First-principles data

Task: estimate the DFT (PBEsol) result for Y<sub>2</sub>ScAlO<sub>6</sub> (R-3, No. 148).
Answer: volume of the conventional unit cell (hexagonal axes) 336.7 Å³ and number of atoms in the cell 30

Task: estimate the r2SCAN+rVV10 result for Cs<sub>3</sub>In<sub>2</sub>I<sub>7</sub> (I4/mmm, No. 139).
Answer: volume of the unit cell 1117 Å³ and number of atoms in the cell 24

Task: estimate the PET-OMat-S (machine-learned potential) result for BaCaLuAsO<sub>6</sub> (P4<sub>2</sub>/mmc, No. 131).
Answer: unit-cell volume (20 atoms) 262.3 Å³

Q: What does HSE06 hybrid DFT give for Ba<sub>2</sub>TiO<sub>4</sub> (P2<sub>1</sub>/c, No. 14)?
A: The unit cell volume is 498.7 Å³ and the number of formula units Z is 4.

Q: What does PET-OMat-S (machine-learned potential) give for Pb2CdSnTe4 (Cmmm)?
A: The volume of the conventional unit cell is 532.9 Å³ and the number of atoms in the cell is 16.

Q: What does r2SCAN+rVV10 give for C<sub>12</sub>H<sub>16</sub>Cl<sub>4</sub>N<sub>2</sub>O<sub>6</sub>Pd (P-1, No. 2)?
A: The unit-cell volume (41 atoms) is 439.9 Å³ and the volume per atom is 10.73 Å³.

Task: estimate the r2SCAN+rVV10 result for CuFeI<sub>4</sub> (I-42m, No. 121).
Answer: volume of the unit cell (12 atoms) 411.5 Å³ and volume per atom 34.29 Å³

Q: What does r2SCAN+U+rVV10 give for K<sub>3</sub>TiCl<sub>6</sub> (P2<sub>1</sub>/c, No. 14)?
A: The unit cell volume (40 atoms) is 1066 Å³.